First-principles data

| Compound | Space group | System | measured | Functional | Remark | Magnetic moment per atom [μB per atom] |
|---|---|---|---|---|---|---|
| Ta-Mo-Mn compound TaMoMn$_{4}$ | P6$_{3}$mc, No. 186 | - | - | r2SCAN meta-GGA | - | 0.00 |
| copper chromium oxide (CuCrO$_{2}$) | R-3m, No. 166 | - | - | r2SCANh | in its own antiferromagnetic order | 0.00 |
| CrFePt2 | Pmm2 | - | - | DFT (PBEsol) | not the ground state; doubtful | 0.50 |
| Y-Ir-Sn compound Y$_{5}$Ir$_{4}$Sn | P4/mmm, No. 123 | - | - | r2SCAN meta-GGA | - | 0.01 |
| francium copper neptunium telluride (FrCuNpTe$_{3}$) | Cmcm, No. 63 | - | - | r2SCAN+rVV10 | - | 0.00 |
| spinel LiTi2O4 | Fd-3m | - | - | r2SCAN meta-GGA | - | 0.08 |
| Li-Hf-Pt-Be compound Li$_{2}$HfPt$_{3}$Be$_{12}$ | Imm2, No. 44 | - | - | DFT (PBEsol) | - | 0.00 |
| Nb-V-Cu compound Nb$_{2}$V$_{5}$Cu$_{3}$ | P3m1, No. 156 | - | - | r2SCAN meta-GGA | - | 0.03 |
| fcc Ag | - | - | - | r2SCAN meta-GGA | - | 0.00 |
| Co-Au-Ag-In compound CoAuAgIn | F-43m, No. 216 | - | - | DFT (PBEsol) | not the ground state | 0.23 |
| Rb3MoCl6 | P-31c | - | - | r2SCAN+U+rVV10 | - | 0.30 |
| SrCrSnAs2 | Cmcm | - | - | r2SCAN meta-GGA | - | 0.00 |
| calcium iron iridium germanide (CaFeIrGe$_{2}$) | I-4m2, No. 119 | - | - | r2SCAN meta-GGA | - | 0.00 |
| scandium boride (ScB) | I4$_{1}$/amd, No. 141 | - | - | r2SCAN meta-GGA | - | 0.00 |
| magnesium iron chromium oxide (MgFe$_{2}$Cr$_{3}$O$_{8}$) | R3m, No. 160 | - | - | r2SCAN+U | - | 0.00 |
| ErUC2 | R-3m | - | - | r2SCAN meta-GGA | 4f moments left out | 0.00 |
| Fe3N | P6322 | spins parallel | Fe3N (ε, P6322): saturation moment per atom = 1.49 μB (298 K) | PBEsol+SOC | - | 1.43 |
| La$_{3}$NpP$_{2}$N$_{8}$ | P-3m1, No. 164 | - | - | r2SCAN meta-GGA | - | 0.00 |
| chromium silicide (Cr$_{5}$Si) | P-3m1, No. 164 | - | - | DFT (PBEsol) | - | 0.00 |
| copper titanium oxide (CuTi$_{2}$O$_{5}$) | C2/c, No. 15 | - | - | r2SCAN+U | - | 0.00 |
| Ti-Nb-Ga compound Ti$_{2}$NbGa$_{2}$ | P4/mbm, No. 127 | - | - | r2SCAN meta-GGA | - | 0.00 |
| TlAgFe2I8 | C2/m | - | - | r2SCAN+U+rVV10 | - | 0.00 |
| GeMo$_{2}$N$_{4}$ | Aem2, No. 39 | - | - | r2SCAN meta-GGA | - | 0.00 |
| Co2FeGa | P4/mmm | on the lattice of Co2FeAl | unstrained Co2FeGa (Fm-3m): saturation moment per atom = 1.29 μB (at 4.2 or 5 K) | DFT (PBEsol) | - | 1.22 |